DFT results

Zr2Zn2Ga (space group P4/mbm, no. 127)
functional: r2SCAN meta-GGA
absorption cross section per particle volume (C_abs/V) for a small sphere immersed in water, 400 to 700 nm: 14 μm²/μm³
absorption cross section per particle volume (C_abs/V) for a small sphere immersed in water, 700 to 1350 nm: 4.3 μm²/μm³

trigonal Se (space group P3121, no. 152), applied [0001]–[1-100] shear of +1.12%
functional: rev-vdW-DF2
E_strain: 0.284 meV/atom
tangential stress: 0.321 GPa